DFT results

Task: estimate the r2SCAN result for platinum gallium germanide (Pt2GaGe3) [P-4m2, no. 115].
Answer: total magnetic moment per formula unit 0.00 μB

Q: What does r2SCAN give for intermetallic VZn3 [R-3m, no. 166]?
A: The total magnetic moment per formula unit is 0.00 μB.

Task: estimate the PBE result for RuCoMnNi [Pmmm] (remark: doubtful; another spin order may be lower).
Answer: total magnetic moment per formula unit 2.64 μB

Task: estimate the r2SCAN+U+rVV10 result for thallium manganese gold bromide (Tl2MnAuBr6) [P1, no. 1].
Answer: total magnetic moment per formula unit 4.0 μB